When TlGdMo$_{2}$O$_{8}$ (P$\bar{3}$m1, trigonal) is calculated with r2SCAN, the V$_{zz}$ at the Tl nucleus is -10.6 ×10²¹ V/m², the EFG asymmetry parameter η at the Tl site is 0.00, the V$_{zz}$ at the Gd nucleus is -9.53 ×10²¹ V/m², the EFG asymmetry parameter η at the Gd site is 0.00, the absolute value of eQV_zz/h at the gadolinium nucleus is 293 MHz and the highest nuclear quadrupole resonance frequency of gadolinium is 146 MHz.
We ran r2SCAN on Li2MnNpO6 (R3) and found that its convex hull distance ΔE$_{hull}$ is 61 meV/atom, its cohesive energy per atom is 5.27 eV atom⁻¹, its mass density is 6.45 g/cm^3 and its formation enthalpy with spin-orbit coupling is -2.523 eV atom⁻¹.
We ran RPBE on Y$_{2}$TiN$_{3}$ (001) (I4/mmm, tetragonal) and found that its RPBE-calculated nitrogen adsorption energy ΔE_N* is 0.26 eV.
We ran HSE06 on BiN$_{2}$F$_{3}$ (001) (P2$_{1}$/m, monoclinic) (outermost layer N, subsurface N and 2 F, from the bulk band edges) and found that its surface ionisation energy is 8.91 eV.
When electrons in AgAlGeS4 (I-4) is calculated with HSE06+SOC, the maximum power factor divided by relaxation time at 300 K is 18 ×10¹⁰ W/(m K² s), the maximum power factor divided by relaxation time at 600 K is 36 ×10¹⁰ W/(m K² s) and the maximum power factor divided by relaxation time at 900 K is 42 ×10¹⁰ W/(m K² s).
When Sr2In2O2Te3 (C2/m) (on the lattice of Sr2Bi2O2Te3) is calculated with r2SCAN, the lowest q = 0 optical phonon frequency ν$_{opt}$ (minus sign if imaginary) is -45.63 cm⁻¹.
We ran EAM (force field) on TiW$_{2}$Cu (P4mm, tetragonal) (remark: doubtful: it relaxed to a cell whose proportions differ from the given one's by over 8%) and found that its bulk modulus B is 185 GPa.
We ran r2SCAN+U on BiMnO4 (I41md) (remark: metallic, and in good metals electrons carry most of the heat) and found that its ratio of bulk modulus to shear modulus is 2.40, its longitudinal speed of sound is 5.64 km/s, its transverse wave speed c$_{T}$ is 2.92 km/s, its Debye-averaged speed of sound is 3.26 km/s, its Θ$_{D}$ is 422 K and its minimum phonon thermal conductivity is 1.2 W/(m K).
When Rb$_{2}$PbCuF$_{6}$ (I4/m, tetragonal) is calculated with r2SCAN, the ab-plane effective electron mass is 6.8 m0.
We ran PBEsol+DMFT at 600 K with a fixed double counting, paramagnetic on K$_{3}$LiMgTi$_{4}$Te$_{9}$ (P3m1, trigonal) (double counting: fixed, kelvin: 600) and found that its DMFT bandgap E$_{g}$ in the PM phase is 0.0 eV, its DMFT mass renormalization is 2.00, its DMFT-calculated electronic heat capacity coefficient per f.u. is 125.1 mJ/(mol K²), its DMFT long-time local moment along one axis in the paramagnetic state, maximum over sites is 0.85 Bohr magnetons and its largest equal-time local moment ⟨m_z²⟩^(1/2) from dynamical mean-field theory (DMFT) is 1.68 Bohr magnetons.
When NiCuAl$_{2}$ (11$\bar{2}$0) (R3m, rhombohedral) (6.8-Å-thick slab) is calculated with r2SCAN, the nearest-neighbor distance averaged over all atoms is 2.406 angstrom, the extent of the slab's atomic coordinates along the surface normal is 5.620 angstrom and the shortest interatomic distance d$_{min}$ is 2.302 angstrom.
When holes in Li2ZnSnSe4 (Pc) is calculated with r2SCAN+SOC, the thermoelectric power at 300 K and a carrier density of 1e+18 cm⁻³ is 509 uV/K, the thermoelectric power at 300 K and a carrier density of 1e+19 cm⁻³ is 317 uV/K, the thermoelectric power at 300 K and a carrier density of 1e+20 cm⁻³ is 159 uV/K and the thermoelectric power at 300 K and a carrier density of 1e+21 cm⁻³ is 47 uV/K.